Computed values

| crystal | symmetry | method | result |
|---|---|---|---|
| CaPdSb2O6 | R3 | GGA-PBEsol | unit cell volume (hexagonal axes, Z = 3) 425.3 Å³ |
| MoRe<sub>4</sub>N<sub>3</sub> | P-6m2, No. 187 | r2SCAN meta-GGA | cell volume V (Z = 1) 88.64 Å³ |
| Rb2AgCl7 | C2/m | r2SCAN+rVV10 | unit cell volume (Z = 2) 578.2 Å³ |
| Hf<sub>2</sub>NiS | P6<sub>3</sub>/mmc, No. 194 | r2SCAN meta-GGA | cell volume (8 atoms) 141.2 Å³ |